Calculated properties

Crystal, Space group, Case, Theory, Result
LiNa3K2Sb2, "P-4m2, No. 115", element: Li, "PET-MAD, harmonic (on a structure that the potential relaxed and DFT didn't)", "upper-to-lower edge frequency ratio of the lowest phonon band gap (machine-learning potential, 1 if no gap) 1.12; zero-point energy from a machine-learned potential 23.7 meV/atom; MLIP vibrational entropy S_vib at 298 K 320.8 J/(mol K); MLIP harmonic C_V(298 K) 192.0 J/(mol K); average vibrational frequency of Li from a machine-learning potential 206 1/cm; one-dimensional root-mean-square displacement of lithium at 298 K (MLIP) 0.212 Å"
ZnIrCaH6, "F-43m, No. 216", element: H, "PET-MAD, harmonic (on a structure that the potential relaxed and DFT didn't)", "upper-to-lower edge frequency ratio of the lowest phonon band gap (machine-learning potential, 1 if no gap) 1.76; zero-point energy from a machine-learned potential 146.1 meV/atom; MLIP vibrational entropy S_vib at 298 K 157.5 J/(mol K); MLIP harmonic C_V(298 K) 114.3 J/(mol K); average vibrational frequency of H from a machine-learning potential 1116 1/cm"
Ir2LuLaH4, "Amm2, No. 38", element: H, "PET-MAD, harmonic (on a structure that the potential relaxed and DFT didn't)", "upper-to-lower edge frequency ratio of the lowest phonon band gap (machine-learning potential, 1 if no gap) 3.7; zero-point energy from a machine-learned potential 117.0 meV/atom; MLIP vibrational entropy S_vib at 298 K 186.4 J/(mol K); MLIP harmonic C_V(298 K) 117.6 J/(mol K); average vibrational frequency of H from a machine-learning potential 1155 1/cm; one-dimensional root-mean-square displacement of hydrogen at 298 K (MLIP) 0.149 Å"
YTiNbO6, P21/c, -, "a learned potential, harmonic, on a structure that the potential relaxed and DFT didn't", "upper-to-lower edge frequency ratio of the lowest phonon band gap (machine-learning potential, 1 if no gap) 1.05; zero-point energy from a machine-learned potential 71.3 meV/atom; MLIP vibrational entropy S_vib at 298 K 152.1 J/(mol K)"